Calculated properties

When Fe3CoPdNi (Amm2) is calculated with PBE, the unit-cell volume is 146.5 Å³ and the number of atoms in the cell is 12.
We ran GFN1-xTB (tight binding) on Al5P2As3 (I-4m2) and found that its unit-cell volume (20 atoms) is 430.6 Å³.
When Cu3Au-type PdAu3 is calculated with r2SCAN, the unit-cell volume (Z = 1) is 68.40 Å³.
We ran SevenNet-l3i5 (machine-learned potential) on tetragonal Sn4PbS5 (I4/mmm) and found that its unit-cell volume is 507.4 Å³ and its number of formula units Z is 2.
When triclinic AlGa6BN4As4 (P1) is calculated with PBEsol (remark: doubtful: it relaxed to a cell whose proportions differ from the given one's by over 8%), the unit-cell volume is 247.5 Å³ and the number of formula units Z is 1.
When tetragonal CsClF (I4/mmm) is calculated with PBEsol, the unit-cell volume (12 atoms) is 334.2 Å³ and the volume per atom is 27.85 Å³.
We ran r2SCAN on RbCN (Pmmn) and found that its unit-cell volume (6 atoms) is 157.9 Å³.
We ran r2SCAN on monoclinic CuPrS2 (P2_1/c) and found that its unit-cell volume (Z = 4) is 324.2 Å³.
We ran PBE on tetragonal RuNb2H2 (I4/mmm) and found that its unit-cell volume (Z = 2) is 107.6 Å³.
We ran PET-OMat-S (machine-learned potential) on hexagonal lithium chloride (P6_3mc) and found that its unit-cell volume is 83.57 Å³ and its number of formula units Z is 2.
We ran r2SCAN on tetragonal Co8Mn3BaGe3As2 (P-4m2) and found that its unit-cell volume (17 atoms) is 248.4 Å³.
We ran HSE06 on tetragonal Zn6NbTi (P4/mmm) and found that its unit-cell volume (Z = 1) is 120.5 Å³.